DFT results

PET-MAD, on structures that it relaxed and DFT didn't gives the (110) surface of NiRh2Sb3Te3 (Pmn21) (remark: on (110), nearest to Rh) an energy barrier for dissociating gaseous H2 on the surface from a machine learning force field (MLFF), with structures optimised by the same model of 0.33 eV, a dissociation barrier of adsorbed H2 (MLIP, on MLIP-relaxed structures) of 0.46 eV, a MLIP transition-state energy for H2 dissociation on MLIP-relaxed structures of 0.33 eV and a MLIP energy of adjacent coadsorbed H2 fragments (MLIP-relaxed structures) of 0.26 eV.